Calculated properties

hexagonal Rb2Te2 in P-62m, No. 189
functional: r2SCAN meta-GGA
remark: signs depend on the cell's orientation
second-order NLO tensor element d11: 0.12 pm/V